1. Sc₆B₈NF (R3m): DFT (r2SCAN) (remark: the magnetic order is undecided) net moment 0.33 μB/formula unit
2. Cs₃AgAuI₅ (Cc): r2SCAN+rVV10 total magnetic moment 0.00 μB/formula unit
3. TlCo₂SbO₆ (C2/m): r2SCAN+rVV10 net moment 0.00 μB/formula unit
4. BaFeTeO₆ (P312): PBEsol+SOC net moment per formula unit 2.00 μB
5. NbRuCo₄ (F-43m): DFT-LDA total spin moment 3.05 μB per formula unit
6. Rb₂NiTeO₆ (P-3m1): B3LYP net magnetic moment 0.00 μB per formula unit
7. Li2CoSnS4 (I-42m): hybrid DFT (HSE06) (remark: another spin order may be lower) magnetic moment per formula unit 3.00 μB
8. CsTiSSe (Pmm2): DFT (PBE) (remark: another spin order may be lower) magnetic moment 0.99 μB per formula unit